First-principles data

crystal	symmetry	functional	remark	result
SmV2O6(IO3)	Pbcm	DFT-r2SCAN	4f levels left out	hull distance 6 meV atom⁻¹; theoretical density 4.84 g/cm3; formation enthalpy with spin-orbit coupling -2.239 eV atom⁻¹
indium chromium telluride (InCr3Te3)	P6_3/m	DFT-r2SCAN	-	hull distance 104 meV atom⁻¹; crystal binding energy relative to isolated atoms 3.07 eV atom⁻¹; theoretical density 5.95 g/cm3; formation enthalpy with spin-orbit coupling -0.255 eV atom⁻¹
indium chromium fluoride (In2Cr3F8)	P-1	r2SCAN+U+rVV10	-	hull distance 148 meV atom⁻¹; theoretical density 4.08 g/cm3
rubidium europium copper chloride (Rb2EuCuCl6)	I4/mmm	r2SCAN+rVV10	-	hull distance 15 meV atom⁻¹; crystal binding energy relative to isolated atoms 3.66 eV atom⁻¹; theoretical density 3.60 g/cm3